Calculated properties

At the harmonic phonons in HSE06 (as a correction to r²SCAN's) level, monoclinic Li₅NpO₆ (C2/m) (element: Np) shows an upper edge divided by lower edge of the lowest-frequency gap in the HSE06 phonon spectrum (set to 1 without a gap) of 1.00, a HSE06 zero-point energy of 64.7 meV atom⁻¹, a phonon entropy at 298 K calculated with the HSE06 hybrid functional of 222 J/(mol K), a lattice heat capacity at 298 K from HSE06 harmonic phonons of 234 J/(mol K), a Np phonon band center from HSE06 of 187 cm^-1 and a HSE06-calculated mean force constant of the neptunium sublattice of 977 N/m.
According to harmonic phonons in HSE06 (as a correction to r²SCAN's), orthorhombic KCuS (Pnma) (element: Cu) has an upper edge divided by lower edge of the lowest-frequency gap in the HSE06 phonon spectrum (set to 1 without a gap) of 1.35, a HSE06 zero-point energy of 28.8 meV atom⁻¹, a phonon entropy at 298 K calculated with the HSE06 hybrid functional of 117.0 J/(mol K), a lattice heat capacity at 298 K from HSE06 harmonic phonons of 70.2 J/(mol K), a Cu phonon band center from HSE06 of 135 cm^-1 and a HSE06-calculated mean force constant of the copper sublattice of 115 N/m.
According to harmonic phonons in HSE06 (as a correction to r²SCAN's), KCuS2 (Cmcm) (element: Cu) has an upper edge divided by lower edge of the lowest-frequency gap in the HSE06 phonon spectrum (set to 1 without a gap) of 1.34, a HSE06 zero-point energy of 34.6 meV atom⁻¹, a phonon entropy at 298 K calculated with the HSE06 hybrid functional of 141.2 J/(mol K), a lattice heat capacity at 298 K from HSE06 harmonic phonons of 91.2 J/(mol K), a Cu phonon band center from HSE06 of 208 cm^-1 and a HSE06-calculated mean force constant of the copper sublattice of 237 N/m.